Simulation summary

## K₂BiSbS₂Te₂ in P2₁/m, 2/2 superlattice
PBEsol results
average distance from Bi to its 6 nearest neighbors: 2.986 Å
average distance from Sb to its 6 nearest neighbors: 2.928 Å